Calculations on AgIn₂PSe₂ in I4̄m2 with r2SCAN+rVV10 yield a shear modulus of 17.0 GPa, a Young's modulus (Y) of 46.5 GPa, a lateral contraction ratio ν of 0.37, a mass density of 5.42 g/cm^3, a modulus of hydrostatic compression of 58.8 GPa and a universal anisotropy of 0.69.